DFT results

With r2SCAN+rVV10, we obtain for Mn2MoO6 in P42/mnm, tetragonal a calculated density of 5.38 g/cc and a cohesive energy of the solid of 5.46 eV atom⁻¹.